Simulation summary

According to r2SCAN, non-crystalline silicon titanium oxynitride (Si0.94Ti0.06O1.217N0.522) (remark: a learned potential made the glass) has a formation energy of -2.255 eV atom⁻¹.